{"compound": "In2ZnPt3Zr3", "space_group": "Amm2, #38", "method": "r2SCAN", "In quadrupolar coupling magnitude [MHz]": 135, "highest In NQR frequency [MHz]": 22.0}
{"compound": "Zn2SrN2", "space_group": "P-3m1, #164", "method": "r2SCAN", "Zn quadrupolar coupling magnitude [MHz]": 7.30, "highest Zn NQR frequency [MHz]": 2.19, "N-site V_zz [×10²¹ V/m²]": -0.55, "asymmetry parameter of the electric field gradient at N": 0.00, "N quadrupolar coupling magnitude [MHz]": 0.271, "highest N NQR frequency [MHz]": 0.203}
{"compound": "W2CoLa2Ba2O12", "space_group": "R-3m, #166", "method": "r2SCAN+U", "La quadrupolar coupling magnitude [MHz]": 50.8, "highest La NQR frequency [MHz]": 10.9, "Co-site V_zz [×10²¹ V/m²]": 10.2, "asymmetry parameter of the electric field gradient at Co": 0.00, "Co quadrupolar coupling magnitude [MHz]": 104, "highest Co NQR frequency [MHz]": 22.3}
{"compound": "In3MgSc2", "space_group": "Cmmm, #65", "method": "r2SCAN", "Mg quadrupolar coupling magnitude [MHz]": 5.03, "highest Mg NQR frequency [MHz]": 1.37}
{"compound": "Zn2Rh4TiZr", "space_group": "P4/mmm, #123", "method": "r2SCAN", "Ti quadrupolar coupling magnitude [MHz]": 1.53, "highest Ti NQR frequency [MHz]": 0.328, "Rh-site V_zz [×10²¹ V/m²]": 0.56, "asymmetry parameter of the electric field gradient at Rh": 0.78}
{"compound": "Hf3Zr3AlBi2", "space_group": "P-62m", "method": "r2SCAN", "Zr quadrupolar coupling magnitude [MHz]": 37.3, "highest Zr NQR frequency [MHz]": 10.7, "Al-site V_zz [×10²¹ V/m²]": -2.34, "asymmetry parameter of the electric field gradient at Al": 0.00, "Al quadrupolar coupling magnitude [MHz]": 8.29, "highest Al NQR frequency [MHz]": 2.49}
{"compound": "Ga2SrBaGe2", "space_group": "P6_3/mmc, #194", "method": "r2SCAN", "Sr quadrupolar coupling magnitude [MHz]": 19.6, "highest Sr NQR frequency [MHz]": 3.26, "Ga-site V_zz [×10²¹ V/m²]": 1.32, "asymmetry parameter of the electric field gradient at Ga": 0.00, "Ga quadrupolar coupling magnitude [MHz]": 5.44, "highest Ga NQR frequency [MHz]": 2.72}
{"compound": "CaNiTi(PO4)3", "space_group": "R3c", "method": "r2SCAN+U", "Ni quadrupolar coupling magnitude [MHz]": 1.03, "highest Ni NQR frequency [MHz]": 0.516, "Ti-site V_zz [×10²¹ V/m²]": -0.14, "asymmetry parameter of the electric field gradient at Ti": 0.00, "Ti quadrupolar coupling magnitude [MHz]": 0.835, "highest Ti NQR frequency [MHz]": 0.179}